First-principles data

SevenNet-l3i5 (machine-learned potential) predicts that CsCl-type MoTa has a cell volume V of 33.85 Å³, a number of formula units Z of 1 and a volume per atom of 16.92 Å³. LDA gives NbV (P4/nmm, #129) a cell volume V (4 atoms) of 60.11 Å³. r2SCAN+D3(BJ) gives CdMgSSe (Pmn21, #31) a unit-cell volume of 201.8 Å³ and a number of formula units Z of 2. r2SCAN+U gives Co3Cr4P6O24 (P-1, #2) a unit cell volume (Z = 1) of 400.0 Å³.